Crystal  Symmetry  Functional  Result
Cs4TiO4  P21/c  DFT-r2SCAN  unit cell volume (Z = 4) 892.8 Å³; volume per atom 24.80 Å³
BaSr2Y2Cu2PtO10  C2/m, No. 12  r2SCAN+U  unit cell volume (36 atoms) 499.0 Å³; volume per atom 13.86 Å³
W5Ta  P4/mmm, No. 123  SCAN  unit cell volume 94.59 Å³; number of atoms in the cell 6
ZnS (zinc sulphide)  P42/mnm, No. 136  r2SCAN+D3(BJ)-ATM  unit cell volume 162.6 Å³; number of atoms in the cell 8
MoSi2-type Au2Al  I4/mmm  DFT-PBEsol  unit cell volume 96.85 Å³; number of atoms in the cell 6; volume per atom 16.14 Å³
LuMn26Co27  Pm-3m  DFT-PBEsol  unit cell volume 608.6 Å³; number of atoms in the cell 54; volume per atom 11.27 Å³
MoRe2Os5C2  P-6m2  DFT-r2SCAN  unit cell volume (Z = 1) 125.5 Å³
Pd3In4  C2/m, No. 12  DFT-PBEsol  unit cell volume 289.1 Å³; number of atoms in the cell 14
Ga4BiSb3  R3m  DFT-r2SCAN  unit cell volume (hexagonal axes) 710.6 Å³; number of formula units Z 3; volume per atom 29.61 Å³
Na3FeF6 (sodium hexafluoroferrate)  Fm-3m, No. 225  r2SCAN+U  unit cell volume 536.4 Å³; number of formula units Z 4; volume per atom 13.41 Å³
NaCa4(BO3)3  Ama2, No. 40  DFT-r2SCAN  unit cell volume (68 atoms) 772.5 Å³
CaZrPt  F-43m, No. 216  DFT-PBEsol  unit cell volume (12 atoms) 286.8 Å³
HgPb2Sn2Te5  Imm2, No. 44  HISS  unit cell volume (20 atoms) 651.4 Å³
ordered In0.25Ga0.75N  R3m, No. 160  GFN1-xTB (tight binding)  unit cell volume (hexagonal axes) 333.0 Å³; number of atoms in the cell 24; volume per atom 13.88 Å³
MoAl  Cmmm, No. 65  DFT-r2SCAN  unit cell volume (Z = 2) 60.52 Å³; volume per atom 15.13 Å³
AsOF  Pna21, No. 33  r2SCAN+D3(BJ)  unit cell volume (Z = 4) 200.5 Å³